When mobile holes (h⁺) in Sr3As2 (strontium arsenide) in Pnma is calculated with r²SCAN+SOC (remark: The undoped crystal's own electrons and holes change the coefficient by 10 μV/K or more up to 10¹⁸ per cm³ at 900 K, and the second set's often at heavier doping and lower temperature too. Those values hang on the gap, and on giving electrons and holes the same relaxation time. r2SCAN usually makes a gap too narrow), the thermopower at 600 K for a doping level of 1e+18 cm⁻³ is 624 μV K⁻¹, the thermopower at 600 K for a doping level of 1e+19 cm⁻³ is 428 μV K⁻¹, the thermopower at 600 K for a doping level of 1e+20 cm⁻³ is 242 μV K⁻¹ and the thermopower at 600 K for a doping level of 1e+21 cm⁻³ is 95 μV K⁻¹.
We ran r²SCAN+SOC on conduction-band electrons in KIn3Cr2O8(OH)6 in R-3m (remark: The electrons are so heavy that they may hop rather than move in bands, which the calculation assumes) and found that its thermopower at 600 K for a doping level of 1e+18 cm⁻³ is -814 μV K⁻¹, its thermopower at 600 K for a doping level of 1e+19 cm⁻³ is -615 μV K⁻¹, its thermopower at 600 K for a doping level of 1e+20 cm⁻³ is -417 μV K⁻¹ and its thermopower at 600 K for a doping level of 1e+21 cm⁻³ is -217 μV K⁻¹.